C<sub>14</sub>H<sub>19</sub>N (P-1, triclinic) was studied in DFT-HSE06, where its calculated least direct gap equals 4.79 eV and its calculated band gap with spin-orbit coupling equals 4.79 eV. Within DFT-r2SCAN, KZnSF (P63mc) is found to have an energy above hull of 27 meV/atom, a cohesive energy of 3.47 eV/atom and a density of 3.17 g/cm³.